Calculated properties

trigonal TiMo3Al2C2 (P3m1)
functional: DFT (PBEsol)
unit-cell volume: 104.7 Å³
number of atoms in the cell: 8

trigonal MoAlN2 (P3m1)
functional: DFT (PBE)
cell volume V (Z = 1): 45.33 Å³
volume per atom: 11.33 Å³

trigonal silver aluminum sulfide (P3m1)
functional: PET-MAD-S 1.6 (machine-learned potential)
unit cell volume: 73.58 Å³
number of atoms in the cell: 4

orthorhombic Fe6Co3Ni3Pt2 (Amm2)
functional: DFT (PBEsol)
unit-cell volume: 325.3 Å³
number of atoms in the cell: 28

tetragonal FeRh4ZnIn2 (P4/mmm)
functional: DFT (PBEsol)
unit cell volume (8 atoms): 117.4 Å³
volume per atom: 14.67 Å³

PdIn (Pm-3m)
functional: PET-OMat-S (machine-learned potential)
volume of the unit cell: 36.19 Å³
number of formula units Z: 1

orthorhombic MnPt4Co2Ni2 (Immm)
functional: DFT (r2SCAN)
unit cell volume: 240.0 Å³
number of formula units Z: 2

orthorhombic CdBe4S2Se3 (Imm2)
functional: PET-MAD-S 1.6 (machine-learned potential)
unit cell volume (20 atoms): 358.6 Å³

orthorhombic WZrSi2 (Imm2)
functional: DFT (r2SCAN)
cell volume V (Z = 2): 132.4 Å³

Mg3HgTe4 (Pm)
functional: DFT (PBEsol)
cell volume V (8 atoms): 269.2 Å³

HgZn4S2Se3 (R3m)
functional: DFT (PBEsol)
unit cell volume (hexagonal axes): 667.6 Å³
number of formula units Z: 3

Sr2HfZrO6 (P4/mmm)
functional: DFT (PBEsol)
cell volume V (10 atoms): 139.7 Å³

rhombohedral Zr3Te3SeS (R-3m)
functional: DFT (r2SCAN)
unit cell volume (hexagonal axes, 48 atoms): 1306 Å³

monoclinic ScIBr (P21/m)
functional: r2SCAN+D3(BJ)
volume of the unit cell: 179.4 Å³
number of atoms in the cell: 6

orthorhombic FeNi5 (Cmmm)
functional: hybrid DFT (HSE06)
cell volume: 133.6 Å³
number of formula units Z: 2

rhombohedral SnGeSb4Se8 (R-3m)
functional: rVV10
volume of the unit cell (hexagonal axes): 1159 Å³
number of formula units Z: 3
volume per atom: 27.59 Å³

orthorhombic ZnBe3O4 (Pmn21)
functional: DFT (r2SCAN)
unit cell volume (Z = 2): 126.6 Å³

cubic MgSn3N (Pm-3m)
functional: MS0
cell volume: 106.7 Å³
number of formula units Z: 1

HfRuV2S8 (P2/m)
functional: DFT-LDA
unit-cell volume: 198.0 Å³
number of formula units Z: 1

rhombohedral molybdenum triboride (R-3m)
functional: DFT (r2SCAN)
cell volume V (hexagonal axes, Z = 6): 203.3 Å³

tetragonal Ca2RuIn (P4/mmm)
functional: DFT (r2SCAN)
unit cell volume (4 atoms): 93.92 Å³

hexagonal BaLaO(BO3) (P-6m2)
functional: DFT (r2SCAN)
cell volume V: 110.7 Å³
number of formula units Z: 1
volume per atom: 15.81 Å³

tetragonal PbSiGe2 (P-4m2)
functional: DFT (PBEsol)
unit cell volume: 103.3 Å³
number of atoms in the cell: 4

trigonal Ge7C (P3m1)
functional: DFT (PBE)
volume of the unit cell (Z = 1): 168.7 Å³